Computed values

Sr2InNbO6 (P21/c), Sn on In's site by DD-RSH-CAM → (+/0) charge transition level above the VBM 5.24 eV, (+/0) charge transition level below the CBM 1.29 eV, (0/-) charge transition level above the VBM 5.68 eV, (0/-) charge transition level below the CBM 0.86 eV